## rhombohedral Ni$_{3}$InSnSe$_{2}$ [R-3m]
r²SCAN+rVV10 results
a* minus b* in the CIE L*a*b* colour space: 1.1

## rhombohedral Zr$_{3}$NbC$_{4}$ [R-3m]
DFT-r2SCAN results
a* minus b* in the CIE L*a*b* colour space: -0.4